Computed values

ordered CuTi₂Sb₀.₅P₂.₅ [Fmm2] by r2SCAN → mean distance from P to its 5 nearest neighbours 2.555 Å